Calculated properties

* orthorhombic AlHfZn in Imma: linear response in r2SCAN λ 0.28
* cubic HfSbTc2 in Fm-3m: linear response in PBEsol λ 0.17
* cubic niobium(II) oxide in Pm-3m: linear response in PBEsol λ 0.47
* ZrNiAl-type LaPdSn: linear response in PBEsol λ 0.16
* Au2TlBi in P-6m2: linear response in PBEsol λ 0.56
* orthorhombic Au2Ca in Imma: linear response in PBEsol λ 0.27
* tetragonal Au2Ra3 in P4/mbm: linear response in PBEsol λ 0.20
* BaSrAu2Sb2 in P-6m2: linear response in PBEsol λ 0.17
* hexagonal AlB4Mg in P6/mmm: linear response in r2SCAN λ 0.25
* PbNbS2 in P63/mmc: linear response in PBEsol λ 0.29
* L12 AlZr3: linear response in PBEsol λ 0.41
* trigonal BNbS in P-3m1: linear response in PBEsol λ 0.38
* rhombohedral HfLuReW3 in R3m: linear response in PBEsol λ 0.22
* rhombohedral CaCeIr3Li in R3m: linear response in PBEsol λ 0.63
* Sr2RhIr4B4 in Fmmm: linear response in r2SCAN λ 0.73